ZrY2CaO6 [R3], V(Ca) / HSE06 hybrid DFT / transition level ε(3+/2+) measured down from the CBM 5.18 eV / transition level ε(2+/+) measured from the VBM 1.20 eV / transition level ε(2+/+) measured down from the CBM 5.03 eV / transition level ε(-/2-) measured from the VBM 1.43 eV / transition level ε(-/2-) measured down from the CBM 4.80 eV
SrYF5 [C2/c], O on F's site, site 4e at 0 0.88 0.25 / r²SCAN with HSE06 band edges / transition level ε(3+/2+) measured down from the CBM 8.77 eV / transition level ε(2+/+) measured from the VBM 0.82 eV / transition level ε(2+/+) measured down from the CBM 8.66 eV / transition level ε(+/0) measured from the VBM 1.99 eV / transition level ε(+/0) measured down from the CBM 7.49 eV
monoclinic ZrO2, B(i) / HSE06 hybrid DFT / transition level ε(3+/+) measured down from the CBM 1.25 eV
GaInBa2O5 [Imma], Si(Ga) / r²SCAN with HSE06 band edges / transition level ε(+/0) measured down from the CBM 0.02 eV
double perovskite NbInBa2O6, Ti(Nb) / r²SCAN with HSE06 band edges (remark: further charges may be stable) / transition level ε(+/0) measured down from the CBM 4.35 eV / transition level ε(0/-) measured from the VBM 0.95 eV / transition level ε(0/-) measured down from the CBM 4.17 eV
ZrTiO4 [P2/c], Fe on Zr's site / r²SCAN with HSE06 band edges (remark: further charges may be stable) / transition level ε(4+/3+) measured down from the CBM 4.06 eV / transition level ε(3+/+) measured from the VBM 1.10 eV / transition level ε(3+/+) measured down from the CBM 3.65 eV / transition level ε(+/0) measured from the VBM 1.20 eV / transition level ε(+/0) measured down from the CBM 3.55 eV